Computed values

When Pt₃La₂ in Fdd2 is calculated with r2SCAN, the bare Drude plasma energy is 2.23 eV, the lowest principal unscreened plasma frequency is 2.10 eV, the lowest plasmon frequency is 11.77 eV, the total solar absorptance of an opaque surface is 44 %, the visible light transmission (VLT) through a 10 nm film is 23 % and the energy width ΔE of the hyperbolic window is 0.00 eV.
We ran BEEF-vdW, on RPBE's structures on the GaPt₂Ge (010) surface in P2₁/c and found that its E_ads(O) from BEEF-vdW is 0.68 eV, its E_ads of CO (BEEF-vdW) is -0.59 eV and its ΔΔE_ads(O − CO) from DFT with BEEF-vdW is 1.27 eV.
We ran r²SCAN+rVV10 on ScCoCsSe₃ in Cmcm and found that its Cs-projected ⟨ω_ph⟩ is 60 cm^-1, its Co-projected ⟨ω_ph⟩ is 178 cm^-1, its Sc-projected ⟨ω_ph⟩ is 186 cm^-1 and its Se-projected ⟨ω_ph⟩ is 141 cm^-1.
When RbBBr₃ in Pnnm is calculated with r²SCAN+rVV10, the Rb-site V_zz is 1.16 ×10²¹ V/m², the rubidium electric field gradient (EFG) asymmetry parameter is 0.63, the abs(C_Q) for Rb is 3.75 MHz, the highest-frequency Rb NQR line is 2.00 MHz, the B-site V_zz is -2.36 ×10²¹ V/m² and the boron electric field gradient (EFG) asymmetry parameter is 0.01.
We ran r2SCAN on In₂AgMg₄ in Cmmm and found that its CIELAB lightness is 89, its colour parameter a* is 0.00, its color parameter b* is -2 and its chroma (C*_ab) is 2.
We ran r²SCAN+SOC on Pd₃NiZrHf₂As₄ in Pm (remark: The undoped crystal's own electrons and holes change the coefficient by 10 μV/K or more up to 10²⁰ per cm³ at 300 K, up to 10²¹ at 600 K and up to 10²¹ at 900 K, and the second set's often at heavier doping and lower temperature too. Those values, of which some even have their sign reversed, hang on the overlap, and on giving electrons and holes the same relaxation time. r2SCAN can close a real gap. HSE06 gives these bands no gap) and found that its intrinsic S at 300 K is -5 uV/K, its intrinsic S at 600 K is -3 uV/K and its intrinsic S at 900 K is -4 uV/K.
We ran r2SCAN on Cr₃Cu₂GeS₈ in R3̄m (evaluated at temperature T = 600 K) and found that its phonon frequency below which 50% of the heat is carried for a grain size of 100 nm is 66 cm^-1 and its phonon frequency below which 90% of the heat is carried for a grain size of 100 nm is 152 cm^-1.
We ran r²SCAN+rVV10 on Ba2Al2Bi3 in C2/m and found that its mean Bader charge on barium atoms is 1.27 e, its mean Bader charge on aluminum atoms is 0.94 e and its mean Bader charge on bismuth atoms is -1.47 e.
We ran PBEsol on FePd2Cu in P4/mmm and found that its frequency of the lowest Γ-point optical mode (negative values denote imaginary frequencies) is 110.6 cm^-1.
When Ca₃Cu₃As₄O₁₆ in C2 is calculated with r²SCAN shifted to the HSE06 gap, the n(0) is 1.75, the optical dielectric constant is 3.05, the refractive index at a wavelength of 589 nm is 1.78, the long-wavelength birefringence is 0.079, the birefringence Δn at 589 nm is 0.092 and the V-number is 33.
We ran r²SCAN+U on CuFeAsO6 in C2/c (at 300 K) and found that its lattice thermal conductivity κ_L is 12 W/m-K, its phonon thermal conductivity of the isotopically pure crystal is 12 W/m-K, its κ_ph with boundary scattering for 100 nm grains is 8.0 W/m-K, its lattice thermal diffusivity (D_lat) is 4.1 mm²/s, its constant-volume heat capacity is 3.02 MJ/(m³ K) and its heat-capacity-weighted mean anharmonic linewidth relative to frequency (%) is 1.1.
When AgTaCl6 in R-3 is calculated with r²SCAN+rVV10, the avg. Bader vol. (Ag) is 18.8 Å³, the avg. Bader vol. (Ta) is 10.8 Å³ and the avg. Bader vol. (Cl) is 27.1 Å³.